{"formula": "LiSmCu2P2", "sg": "P-3m1, no. 164", "case": "electrons", "xc": "r2SCAN with spin–orbit coupling", "remark": "The undoped crystal's own electrons and holes change the coefficient by 10 μV/K or more up to 10²⁰ per cm³ at 300 K, up to 10²¹ at 600 K and up to 10²¹ at 900 K, and the second set's often at heavier doping and lower temperature too. Those values hang on the overlap, and on giving electrons and holes the same relaxation time. r2SCAN can close a real gap. In the DFT code and without spin-orbit coupling, HSE06 gives these bands no gap", "S (600 K, doping 1e+18 cm⁻³) [μV/K]": -6, "S (600 K, doping 1e+19 cm⁻³) [μV/K]": -6, "S (600 K, doping 1e+20 cm⁻³) [μV/K]": -8, "S (600 K, doping 1e+21 cm⁻³) [μV/K]": -19}
{"formula": "Ca3PdO4", "sg": "Cmce, no. 64", "xc": "r2SCAN+rVV10", "bulk modulus B_0 [GPa]": 126}